Calculated properties

formula	symmetry	method	result
Zr3La4O12	P1, #1	r2SCAN meta-GGA	elastic modulus c11 226 GPa; elastic modulus c12 103 GPa; elastic modulus c13 99.3 GPa; elastic modulus c22 151 GPa; elastic modulus c23 65.7 GPa; elastic modulus c33 209 GPa
NbYB3	P2_1/m, #11	r2SCAN meta-GGA	elastic modulus c44 158 GPa; elastic modulus c55 130 GPa; elastic modulus c66 180 GPa; elastic modulus c15 -21.0 GPa; elastic modulus c25 13.0 GPa; elastic modulus c35 39.2 GPa
YTiAsO	P4/nmm	r2SCAN meta-GGA	elastic modulus c11 172 GPa; elastic modulus c12 75.7 GPa; elastic modulus c13 56.5 GPa; elastic modulus c33 136 GPa; elastic modulus c44 38.2 GPa; elastic modulus c66 68.0 GPa
AuNi4Ti	F-43m, #216	r2SCAN meta-GGA	elastic modulus c11 324 GPa; elastic modulus c12 154 GPa; elastic modulus c44 107 GPa
vanadium borate	P2_1/m, #11	r2SCAN+U	elastic modulus c44 182 GPa; elastic modulus c55 39.2 GPa; elastic modulus c66 36.7 GPa; elastic modulus c15 2.5 GPa; elastic modulus c25 0.2 GPa; elastic modulus c35 4.7 GPa
Pd4Zr3Si4	Immm, #71	r2SCAN meta-GGA	elastic modulus c44 92.5 GPa; elastic modulus c55 90.6 GPa; elastic modulus c66 108 GPa
VYF7	P2_1/c, #14	r2SCAN+U	elastic modulus c11 96.0 GPa; elastic modulus c12 27.1 GPa; elastic modulus c13 42.9 GPa; elastic modulus c22 81.8 GPa; elastic modulus c23 41.4 GPa; elastic modulus c33 96.6 GPa
NiSn(BO3)2	R-3	r2SCAN+U	elastic modulus c11 375 GPa; elastic modulus c12 129 GPa; elastic modulus c13 104 GPa; elastic modulus c33 222 GPa; elastic modulus c44 76.9 GPa; elastic modulus c14 23.1 GPa